Simulation summary

* FrTbO2 in P63/mmc: DFT-r2SCAN distance to the next valence band 0.17 eV
* SrZnOS in Cmc21: DFT-r2SCAN distance to the next valence band 0.00 eV